Calculated properties

Formula & Space group & Theory & Result \\
\hline
ordered GeSe$_{0.75}$S$_{0.25}$ & #6 & r2SCAN+rVV10 & electron effective mass for density of states calculations 0.77 m_0; minimum directional electron effective mass 0.13 m_0; m*$_e$ along the heaviest axis 1.01 m_0; vertical energy gap from the conduction band edge to the next band up 1.30 eV; hole DOS mass 1.39 m_0; smallest principal effective mass of holes 0.69 m_0 \\
NaLiPdS$_2$ & #44 & r2SCAN & electron effective mass for density of states calculations 1.15 m_0; minimum directional electron effective mass 0.27 m_0; m*$_e$ along the heaviest axis 2.15 m_0; vertical energy gap from the conduction band edge to the next band up 3.04 eV; hole DOS mass 1.47 m_0; smallest principal effective mass of holes 0.72 m_0 \\
Tl2GeAs2S6 & P-3 & r2SCAN & electron effective mass for density of states calculations 0.39 m_0; minimum directional electron effective mass 0.31 m_0; m*$_e$ along the heaviest axis 0.44 m_0; vertical energy gap from the conduction band edge to the next band up 1.62 eV; hole DOS mass 4.87 m_0; smallest principal effective mass of holes 0.88 m_0 \\
InOBr & #59 & r2SCAN+rVV10 & electron effective mass for density of states calculations 0.28 m_0; minimum directional electron effective mass 0.25 m_0; m*$_e$ along the heaviest axis 0.32 m_0; vertical energy gap from the conduction band edge to the next band up 2.63 eV; hole DOS mass 5.11 m_0; smallest principal effective mass of holes 0.58 m_0 \\
Ge$_4$HBr$_3$·2H$_2$O & #1 & r2SCAN+rVV10 & electron effective mass for density of states calculations 0.39 m_0; minimum directional electron effective mass 0.06 m_0; vertical energy gap from the conduction band edge to the next band up 0.87 eV; hole DOS mass 0.87 m_0; smallest principal effective mass of holes 0.14 m_0; largest principal effective mass of holes 14.23 m_0 \\
monoclinic GaAlO$_3$ & #12 & r2SCAN & electron effective mass for density of states calculations 0.35 m_0; minimum directional electron effective mass 0.32 m_0; m*$_e$ along the heaviest axis 0.38 m_0; vertical energy gap from the conduction band edge to the next band up 2.31 eV; hole DOS mass 4.74 m_0; smallest principal effective mass of holes 2.16 m_0 \\
Ag$_2$SrSnS$_4$ & #23 & r2SCAN & electron effective mass for density of states calculations 0.323 m_0; minimum directional electron effective mass 0.224 m_0; m*$_e$ along the heaviest axis 0.485 m_0; vertical energy gap from the conduction band edge to the next band up 1.61 eV; hole DOS mass 0.49 m_0; smallest principal effective mass of holes 0.342 m_0 \\